DFT results

Task: estimate the r2SCAN result for Rh3ZrY2 [No. 164].
Answer: calculated band gap E_g 0.00 eV

Q: What does HSE06 give for Mg2RaSb2 [No. 164]?
A: The calculated band gap E_g is 1.42 eV.